Calculated properties

- Al2Pd3 in P63/mmc: r2SCAN meta-GGA mean Pd Bader volume 21.1 Å³, mean Al Bader volume 8.9 Å³
- C3H7PO2 in P-1, external pressure of 1 GPa: r2SCAN+D3(BJ) hole eff. mass (directional harmonic avg.) 2.035 m0
- Cu4Si2Sn2Y3 in Immm: r2SCAN meta-GGA plasma energy 2.99 eV, root-mean-square Fermi velocity 5.50 ×10⁵ m/s, ρ0λ product 32.9 ×10⁻¹⁶ Ω m², lowest plasma frequency ωp 2.29 eV, ħω_p (max) 3.96 eV, product of resistivity and electron mean free path along the most favourable axis 20.3 ×10⁻¹⁶ Ω m²
- Ba2SiTe5 in Cm: r2SCAN+rVV10 Bader partial charge averaged over Ba sites 1.42 e, Bader partial charge averaged over Si sites 0.78 e, Bader partial charge averaged over Te sites -0.73 e